Computed values

α-quartz SiO2 (P3221), S on O's site next to interstitial Na
functional: PBE0
remark: the host may rearrange around Na_i(-1)
binding energy of the complex ((S_O–Naᵢ)⁻¹ from S_O⁰ + Naᵢ⁻¹, > 0 is attractive): 1.11 eV